At the GGA-PBEsol level, rock-salt ScBi shows a cell volume of 209.7 Å³ and a number of formula units Z of 4.

According to GGA-PBE, BaNi2(AsO4)2 (R-3) has a cell volume (hexagonal axes) of 525.3 Å³, a number of formula units Z of 3 and a volume per atom of 13.47 Å³.

According to r²SCAN, NaTlP2O7 (P-1, no. 2) has a cell volume of 276.5 Å³ and a number of formula units Z of 2.

According to GGA-PBEsol, MnRu5 (P2/m, no. 10) has a cell volume of 78.15 Å³ and a number of formula units Z of 1.

At the GGA-PBEsol level, La2Zn17 (R-3m, no. 166) shows a cell volume (hexagonal axes) of 910.7 Å³, a number of atoms in the cell of 57 and a volume per atom of 15.98 Å³.

According to LDA+SOC, fcc Sn (remark: doubtful: the k-mesh, or the interpolation on it, may be too coarse) has a cell volume of 103.0 Å³, a number of atoms in the cell of 4 and a volume per atom of 25.74 Å³.

According to PET-OMat-S+D3(BJ) (machine-learned potential), ZrMo2O8 (P-3m1, no. 164) has a cell volume of 182.6 Å³ and a number of atoms in the cell of 11.

At the vdW-DF3-opt1 level, InGa3Te2S2 (P3m1, no. 156) shows a cell volume of 213.3 Å³ and a number of formula units Z of 1.